Simulation summary

According to SevenNet-0 (machine-learned potential), RbLiCdSe2 in I-4m2 has a unit cell volume of 282.5 Å³, a number of formula units Z of 2 and a volume per atom of 28.25 Å³.

According to MACE-MPA-0 (machine-learned potential), Mn4Fe3Ni in I4/mmm has a volume of the unit cell (16 atoms) of 185.7 Å³.